DFT results

crystal; symmetry; case; method; remark; result
La2O2(O2); C2/m; v(O), 4i site at (0.15, 0, 0.86); r2SCAN with HSE06 band edges; further charges may be stable; "number of unpaired electrons (q = 0) 0.00; number of unpaired electrons (q = -1) 1; number of unpaired electrons (q = -2) 0.00"
CH3NdO7S; P41; -; r2SCAN+rVV10; -; heat of formation -1.81 eV atom⁻¹
SiTe (silicon monotelluride); Cmc21; mobile electrons; HSE06 + SOC; -; "S (900 K, doping 1e+18 cm⁻³) -483 μV K⁻¹; S (900 K, doping 1e+19 cm⁻³) -362 μV K⁻¹; S (900 K, doping 1e+20 cm⁻³) -178 μV K⁻¹; S (900 K, doping 1e+21 cm⁻³) -85 μV K⁻¹"
Ba6Au5Sn; Immm; -; r2SCAN meta-GGA; -; "Ba 5p electron count per atom (filled states) 6.0; occupied Ba 5p band centre relative to EF -14.26 eV; Au 5d electron count per atom (filled states) 9.9; occupied Au 5d band centre relative to EF -4.44 eV; Sn 5s electron count per atom (filled states) 1.7; occupied Sn 5s band centre relative to EF -6.69 eV"
Mn2Hg2STe3; R3m; -; DFT-LDA; not the ground state; net magnetization 1.23 Bohr magnetons per atom
TaNbW; Fmm2; -; r2SCAN meta-GGA; -; "bare conduction-electron plasma energy Ep 7.61 eV; minimum unscreened plasma energy over polarizations 7.24 eV; ħω of the lowest plasmon 23.22 eV; LSPR quality factor −ε′/ε″ (λ = 633 nm) 0.08; αs (opaque sample) 34 %; light transmittance τv of a 10 nm layer 22 %"
LaPd2Al; P63/mmc; -; mBEEF; -; atomic volume 20.6 Å^3/atom
Sc2HfPt3; Cmcm; -; r2SCAN meta-GGA; -; atomic volume 18.6 Å^3/atom
Au2TiTe3 (20-1); C2/m; terminated by Te over Te and TiTe; r2SCAN+rVV10; -; workfunction 4.61 eV
Sr2GeSe4; Ama2; -0.75% biaxial strain in the (001) plane; r2SCAN meta-GGA; -; "lowest q = 0 optical phonon frequency ν_opt (minus sign if imaginary) 37.25 cm⁻¹; mean clamped-ion dielectric constant 5.454; direction-averaged n(0) 2.335"
CeSn2I8; C2/m; -; r2SCAN+rVV10; -; "Ce 5d electron count per atom (filled states) 2.1; Ce 4f electron count per atom (filled states) 1.1; occupied Ce 4f band center relative to the valence band maximum -0.84 eV; Sn 5s electron count per atom (filled states) 1.9; occupied Sn 5s band center relative to the valence band maximum -5.26 eV; Sn 5p electron count per atom (filled states) 1.7"
LaZnAlGaGe; P4mm; 1/1 superlattice; r2SCAN meta-GGA; -; atomic volume 20.0 Å^3/atom
Mg2AlSbO6; R3; holes; HSE06 + SOC; -; "S (600 K, doping 1e+18 cm⁻³) 832 μV K⁻¹; S (600 K, doping 1e+19 cm⁻³) 634 μV K⁻¹; S (600 K, doping 1e+20 cm⁻³) 436 μV K⁻¹; S (600 K, doping 1e+21 cm⁻³) 245 μV K⁻¹"
Sr2Sc; I4/mmm; -; rSCAN; -; Fermi velocity averaged over the Fermi surface 1.495 10⁵ m/s
Pt2Pd8Sn; P-1; v(Pt)⁰, 33-atom supercell, elemental reference states; SOGGA11; doubtful: it includes the strain energy of another functional's geometry; E_form 1.22 eV
HfO2(−111) (baddeleyite structure)/In(101) interface; -; -; r2SCAN+rVV10; -; interfacial separation 2.26 angstrom
colquiriite-type LiCaNiF6; -; -; r2SCAN+U; -; heat of formation -2.96 eV atom⁻¹
FeNiRh4Ga2; P4/mmm; -; r2SCAN meta-GGA; -; "magnetic polarization J 0.70 T; spin polarization at the Fermi level -77 %"
Sc3SeS2; Immm; -; r2SCAN meta-GGA; -; B0 99 GPa
Ag3Ga; P-6m2; -; r2SCAN meta-GGA; -; ρ(300 K) 6.5 micro-ohm cm
Sr2CaO3; P-3m1; Li(Ca); r2SCAN with HSE06 band edges; -; "acceptor level (0/−) above Ev 1.05 eV; acceptor level (0/−) below Ec 3.82 eV"
ScHf3C2S2; P3m1; -; r2SCAN meta-GGA; -; "shortest Hf–C bond length 2.27 angstrom; shortest Sc–C bond length 2.33 angstrom; shortest Hf–S bond length 2.64 angstrom"
monoclinic hafnium oxide; P21/c; Ca(Hf)-C(O) pair; r2SCAN meta-GGA; the host may rearrange around C_O–Ca_Hf(+4); metastable transition level (4+/3+) above Ev 2.29 eV
cubic PbS(100)/cubic AlP(110); -; -; r2SCAN+rVV10; -; "work per unit area to separate the interface into two free surfaces 0.72 J/m2; d_min (film–substrate) 2.25 angstrom; interfacial dipole -0.90 eV"